First-principles data

Crystal & Space group & Functional & Result \\
\hline
molybdenum iridium phosphide MoIrP & Pnma, No. 62 & r²SCAN & solar absorptance αs (opaque) 44 %; visible light transmission (VLT) through a 10 nm film 15 %; spectral width of the hyperbolic regime 0.00 eV; mean imaginary dielectric constant ε₂ due to interband transitions at wavelengths of 800 to 2500 nm 24 \\
Cu2HgSe3SnTe & Cm, No. 8 & r2SCAN+rVV10 & solar absorptance αs (opaque) 66 %; visible light transmission (VLT) through a 10 nm film 50 %; spectral width of the hyperbolic regime 0.00 eV; mean imaginary dielectric constant ε₂ due to interband transitions at wavelengths of 800 to 2500 nm 7.6 \\
HfPTe & Immm & r²SCAN & solar absorptance αs (opaque) 59 %; visible light transmission (VLT) through a 10 nm film 37 %; spectral width of the hyperbolic regime 0.00 eV; mean imaginary dielectric constant ε₂ due to interband transitions at wavelengths of 800 to 2500 nm 15 \\
TbFe4Al9Si6 & P42/nmc & r²SCAN & solar absorptance αs (opaque) 46 %; visible light transmission (VLT) through a 10 nm film 14 %; spectral width of the hyperbolic regime 0.00 eV; mean imaginary dielectric constant ε₂ due to interband transitions at wavelengths of 800 to 2500 nm 25 \\
intermetallic VFeRuGa & F-43m, No. 216 & r²SCAN & solar absorptance αs (opaque) 38 %; visible light transmission (VLT) through a 10 nm film 8 %; mean imaginary dielectric constant ε₂ due to interband transitions at wavelengths of 800 to 2500 nm 25 \\
AsCoTe & P21/c, No. 14 & r²SCAN & solar absorptance αs (opaque) 49 %; visible light transmission (VLT) through a 10 nm film 16 %; spectral width of the hyperbolic regime 0.00 eV; mean imaginary dielectric constant ε₂ due to interband transitions at wavelengths of 800 to 2500 nm 9.5 \\
yttrium indium fluoride YIn2F4 & I4/mmm, No. 139 & r²SCAN & solar absorptance αs (opaque) 40 %; spectral width of the hyperbolic regime 4.27 eV; mean imaginary dielectric constant ε₂ due to interband transitions at wavelengths of 800 to 2500 nm 5.5 \\
Ge3N2Th4 & C2/m, No. 12 & r²SCAN & solar absorptance αs (opaque) 56 %; visible light transmission (VLT) through a 10 nm film 34 %; spectral width of the hyperbolic regime 0.00 eV; mean imaginary dielectric constant ε₂ due to interband transitions at wavelengths of 800 to 2500 nm 18 \\
RaSrAs6 & Cm & r2SCAN+rVV10 & solar absorptance αs (opaque) 64 %; visible light transmission (VLT) through a 10 nm film 36 %; spectral width of the hyperbolic regime 0.00 eV; mean imaginary dielectric constant ε₂ due to interband transitions at wavelengths of 800 to 2500 nm 3.7 \\